Computed values

Calculations on a N interstitial defect in a-Sc₄₀O₆₀ with HSE06 hybrid DFT (remark: this method failed its lab check; a learned potential made the glass; often metastable) yield a standard deviation over sites of the 0/-2 transition level above the valence band edge of 0.08 eV.
Calculations on Mo on W's site in amorphous WO3 with HSE06 hybrid DFT (remark: this method failed its lab check; a learned potential made the glass) yield a standard deviation over sites of the +1/0 transition level above the valence band edge of 0.23 eV, a standard deviation over sites of the 0/-1 transition level above the valence band edge of 0.30 eV and a standard deviation over sites of the -1/-2 transition level above the valence band edge of 0.21 eV.
With HSE06 hybrid DFT, we obtain for a substitutional La impurity at the Al site in a-Al₄₀O₆₀ (remark: this method failed its lab check; a learned potential made the glass; the carrier often lies away from the defect) a standard deviation over sites of the +1/0 transition level above the valence band edge of 0.22 eV.
Calculations on a Li interstitial defect in a-Hf₃₃.₃₃O₆₆.₆₇ with HSE06 hybrid DFT (remark: this method failed its lab check; a learned potential made the glass; the carrier often lies away from the defect) yield a standard deviation over sites of the +1/0 transition level above the valence band edge of 0.15 eV.
With HSE06 hybrid DFT, we obtain for a substitutional Ru impurity at the Nb site in a-Nb₂₈.₅₇O₇₁.₄₃ (remark: this method failed its lab check; a learned potential made the glass) a standard deviation over sites of the +1/0 transition level above the valence band edge of 0.33 eV, a standard deviation over sites of the 0/-1 transition level above the valence band edge of 0.28 eV, a standard deviation over sites of the -1/-2 transition level above the valence band edge of 0.22 eV, a standard deviation over sites of the -2/-3 transition level above the valence band edge of 0.31 eV and a standard deviation over sites of the 0/-2 transition level above the valence band edge of 0.20 eV.